Computed values

| compound | symmetry | functional | volume of the unit cell [Å³] | number of atoms in the cell |
|---|---|---|---|---|
| Hf₂ZrO₆ | P-3m1 | SevenNet-0 (machine-learned potential) | 99.45 | 9 |